DFT results

[r2SCAN] F1 I1 O1 Pb2 [Cmme, orthorhombic]: conventional cell volume (20 atoms) = 481.1 Å³